CNS2F5 in P-1 was studied in r²SCAN+rVV10, where its net spin moment equals 0.0 μB per atom.
Within DFT (r2SCAN), a Sb_Bi center in BaInBi4 in F-43m (x_Sb = 6.25%) (remark: doubtful: the cells may differ in a second way, such as a distortion that only some of them made, so their differences needn't come from the stated change) is found to have a density of states N(E) averaged over approximately E_F ± 0.4 eV of 0.447 states/eV per atom.
MgMnF6 in R-3 was studied in r²SCAN+U, where its average on-site harmonic force constant for magnesium equals 170 N/m, its average on-site harmonic force constant for manganese equals 669 N/m and its average on-site harmonic force constant for fluorine equals 161 N/m.
Within DFT (r2SCAN), the (001) surface of Na2Ti2Sb2O in I4/mmm (ending in Na over Sb) is found to have a work function of 2.6 eV.
The (10-11) surface of Cr2AlC in R3m (top layer Cr, then C) was studied in DFT (r2SCAN), where its work function equals 3.8 eV.
Within DFT (r2SCAN), ScHf3P4 in P2/c is found to have a theoretical bandgap energy of 0.0 eV.
monoclinic YO(OH) was studied in hybrid DFT (HSE06), where its theoretical bandgap energy equals 5.8 eV.
The (001) surface of Ho2O2Se in I4/mmm was studied in DFT (r2SCAN), where its surface energy γ equals 1.0 J/m^2.